Mo2Co5Rh (Amm2) by r2SCAN (remark: doubtful: it includes the strain energy of another functional's geometry) -> energy of mixing from MoCo3 and MoRh3 in the P63/mmc structure 13.82 meV/atom